Within r2SCAN+rVV10, Sc2O2IBr in C2/m is found to have a V$_{zz}$ at the I nucleus of -6.59 ×10²¹ V/m², an iodine electric field gradient (EFG) asymmetry parameter of 0.65, an absolute value of the nuclear quadrupole coupling constant of iodine of 110 MHz, a highest ν$_{NQR}$(I) of 30.7 MHz, a V$_{zz}$ at the Br nucleus of -9.94 ×10²¹ V/m² and a bromine electric field gradient (EFG) asymmetry parameter of 0.40. Ce$_{4}$MgTi$_{3}$O$_{12}$ in P$\bar{1}$ was studied in r2SCAN+U, where its V$_{zz}$ at the Mg nucleus equals -0.66 ×10²¹ V/m², its magnesium electric field gradient (EFG) asymmetry parameter equals 0.20, its absolute value of the nuclear quadrupole coupling constant of magnesium equals 3.17 MHz and its highest ν$_{NQR}$(Mg) equals 0.943 MHz.